Within r2SCAN + SOC, K4Au2BiSb (space group Amm2) is found to have a hole-band spin splitting of 5 meV, a valence-band spin-splitting coefficient α of 0.13 eV Å, a conduction-band spin splitting Δc of 0.00 meV and a conduction-band spin-splitting coefficient α of 0.27 eV Å. Within r2SCAN with HSE06 band edges, Fe on Ce's site in ceria (CeO2) (space group Fm-3m) (in the growth that favours it most) (remark: further charges may be stable) is found to have a charge-state -2 formation energy (EF at the VB maximum) of 7.47 eV and a charge-state -4 formation energy (EF at the VB maximum) of 15.16 eV.